## Tb4IrIn (No. 216)
r2SCAN meta-GGA results
Im ε_inter at ħω = 0.5 eV: 75
Im ε_inter at ħω = 0.75 eV: 52
Im ε_inter at ħω = 1 eV: 41
Im ε_inter at ħω = 1.25 eV: 33
Im ε_inter at ħω = 1.5 eV: 21
Im ε_inter at ħω = 2 eV: 15

## Ti3TaGa2N2 (No. 156)
r2SCAN meta-GGA results
Im ε_inter at ħω = 0.5 eV: 48
Im ε_inter at ħω = 0.75 eV: 31
Im ε_inter at ħω = 1 eV: 32
Im ε_inter at ħω = 1.25 eV: 29
Im ε_inter at ħω = 1.5 eV: 22
Im ε_inter at ħω = 2 eV: 21

## Nb2As (Pnma)
r2SCAN meta-GGA results
Im ε_inter at ħω = 3 eV: 16
Im ε_inter at ħω = 5 eV: 9.9

## Zr4C2BiSb (No. 187)
r2SCAN meta-GGA results
Im ε_inter at ħω = 0.5 eV: 45
Im ε_inter at ħω = 0.75 eV: 35
Im ε_inter at ħω = 1 eV: 28
Im ε_inter at ħω = 1.25 eV: 24
Im ε_inter at ħω = 1.5 eV: 23
Im ε_inter at ħω = 2 eV: 15

## ScMgIr4Ga2 (No. 123)
r2SCAN meta-GGA results
Im ε_inter at ħω = 0.5 eV: 21
Im ε_inter at ħω = 0.75 eV: 8.9
Im ε_inter at ħω = 1 eV: 17
Im ε_inter at ħω = 1.25 eV: 19
Im ε_inter at ħω = 1.5 eV: 18
Im ε_inter at ħω = 2 eV: 17

## Nb6WRh (No. 200)
r2SCAN meta-GGA results
Im ε_inter at ħω = 3 eV: 19
Im ε_inter at ħω = 5 eV: 15

## Y3Hf3Rh9Si2 (P-62m)
r2SCAN meta-GGA results
Im ε_inter at ħω = 3 eV: 13
Im ε_inter at ħω = 5 eV: 13

## YCo4Si6 (I-42m)
r2SCAN meta-GGA results
Im ε_inter at ħω = 3 eV: 20
Im ε_inter at ħω = 5 eV: 12

## MgZr4Ru5 (P4/mmm)
r2SCAN meta-GGA results
Im ε_inter at ħω = 0.5 eV: 33
Im ε_inter at ħω = 0.75 eV: 19
Im ε_inter at ħω = 1 eV: 19
Im ε_inter at ħω = 1.25 eV: 19
Im ε_inter at ħω = 1.5 eV: 25
Im ε_inter at ħω = 2 eV: 19

## HoNi10Si2 (No. 129)
r2SCAN meta-GGA results
Im ε_inter at ħω = 0.5 eV: 91
Im ε_inter at ħω = 0.75 eV: 66
Im ε_inter at ħω = 1 eV: 46
Im ε_inter at ħω = 1.25 eV: 35
Im ε_inter at ħω = 1.5 eV: 29
Im ε_inter at ħω = 2 eV: 23

## YPt2Ga2 (P4/nmm)
r2SCAN meta-GGA results
Im ε_inter at ħω = 3 eV: 8.0
Im ε_inter at ħω = 5 eV: 7.3

## Mg2Ag5In5 (No. 47)
r2SCAN meta-GGA results
Im ε_inter at ħω = 0.5 eV: 111
Im ε_inter at ħω = 0.75 eV: 68
Im ε_inter at ħω = 1 eV: 36
Im ε_inter at ħω = 1.25 eV: 30
Im ε_inter at ħω = 1.5 eV: 26
Im ε_inter at ħω = 2 eV: 19

## MgIn2 (No. 63)
r2SCAN meta-GGA results
Im ε_inter at ħω = 0.5 eV: 84
Im ε_inter at ħω = 0.75 eV: 76
Im ε_inter at ħω = 1 eV: 72
Im ε_inter at ħω = 1.25 eV: 61
Im ε_inter at ħω = 1.5 eV: 36
Im ε_inter at ħω = 2 eV: 14

## BaNiCuZn (No. 160)
r2SCAN meta-GGA results
Im ε_inter at ħω = 3 eV: 6.4
Im ε_inter at ħω = 5 eV: 3.6

## niobium ditelluride (No. 160)
r2SCAN+rVV10 results
Im ε_inter at ħω = 0.5 eV: 4.1
Im ε_inter at ħω = 0.75 eV: 7.9
Im ε_inter at ħω = 1 eV: 7.9
Im ε_inter at ħω = 1.25 eV: 8.8
Im ε_inter at ħω = 1.5 eV: 7.1
Im ε_inter at ħω = 2 eV: 7.7

## Sc2H4S (R-3m)
r2SCAN meta-GGA results
Im ε_inter at ħω = 3 eV: 4.5
Im ε_inter at ħω = 5 eV: 8.8